Calculated properties

GeSi3TiZr in C2 | r²SCAN | cell volume: 189.3 Å³ | number of formula units Z: 2
D024 Pd3Ti in P6_3/mmc | GGA-PBEsol | conventional cell volume: 231.4 Å³ | number of formula units Z: 4
MoSe9W2 in Cmmm | GGA-PBEsol | cell volume: 762.9 Å³ | number of atoms in the cell: 24 | volume per atom: 31.79 Å³
Ba2Cl6Sr in P-6 | r2SCAN+rVV10 | cell volume V: 248.9 Å³ | number of atoms in the cell: 9
Cu3S5Sc3Se in P31m | PET-OMat-S (machine-learned potential) | unit-cell volume: 259.8 Å³ | number of atoms in the cell: 12
Ga4N2PSb in Pm | DFT-LDA (remark: doubtful: it relaxed to a cell whose proportions differ from the given one's by over 8%) | cell volume: 127.4 Å³ | number of formula units Z: 1
Ag3Sn in P6_3/mmc | AM05 | cell volume (Z = 2): 145.0 Å³ | volume per atom: 18.12 Å³
Nb2Si3Zr2 in C2/m | r²SCAN | unit cell volume (Z = 2): 252.4 Å³
Ba4Bi2S in I4/mmm | r2SCAN+SOC | conventional cell volume (Z = 2): 630.6 Å³
Zr2NiAs2 in P-6m2 | GGA-PBEsol | unit cell volume (Z = 1): 87.90 Å³
Ge2TeZr5 in I4/mcm | r²SCAN | unit cell volume: 656.0 Å³ | number of atoms in the cell: 32
ordered Zr2Al0.5In0.5 in Pm | r²SCAN | cell volume (6 atoms): 128.9 Å³ | volume per atom: 21.49 Å³